PBE run on AuSbSe2 (P3m1) finished: volume of the conventional unit cell = 121.4 Å³, number of formula units Z = 1
SCAN run on Ta2GaB (P6_3/mmc) finished: volume of the conventional unit cell = 116.8 Å³, number of atoms in the cell = 8
SevenNet-0 (machine-learned potential) run on Nb2PdC (R-3m) finished: volume of the conventional unit cell (hexagonal axes) = 177.1 Å³, number of formula units Z = 3
rVV10 run on Ge2Bi2S5 (P-3m1) finished: volume of the conventional unit cell (Z = 1) = 218.4 Å³, volume per atom = 24.26 Å³
PBEsol run on KTlSe2 (I4/mcm) finished: volume of the conventional unit cell = 453.9 Å³, number of atoms in the cell = 16
OFR2 run on ZrGa6 (Fm-3m) finished: volume of the conventional unit cell (28 atoms) = 510.2 Å³
r2SCAN run on Co3CuGa4 (Pmmm) finished: volume of the conventional unit cell (Z = 1) = 97.04 Å³, volume per atom = 12.13 Å³
PBEsol run on ZrTaMo2 (Fm-3m) finished: volume of the conventional unit cell = 273.0 Å³, number of atoms in the cell = 16
r2SCANh run on Li3ZnAlS4 (P1) finished: volume of the conventional unit cell (Z = 2) = 335.5 Å³, volume per atom = 18.64 Å³
r2SCAN+U run on MnCrCl4 (Fdd2) finished: volume of the conventional unit cell (48 atoms) = 1102 Å³, volume per atom = 22.95 Å³
r2SCAN run on LiIn (Pm-3m) finished: volume of the conventional unit cell = 38.27 Å³, number of atoms in the cell = 2
r2SCAN run on YPt2B2 (C2/c) finished: volume of the conventional unit cell = 289.4 Å³, number of formula units Z = 4